DFT results

La₂Ge₃Te₅Se₅ in No. 31
functional: vdW-DF3-opt2
unit cell volume: 831.0 Å³
number of formula units Z: 2

HfMoB₂ in No. 38
functional: r²SCAN
unit cell volume: 91.22 Å³
number of atoms in the cell: 8
volume per atom: 11.40 Å³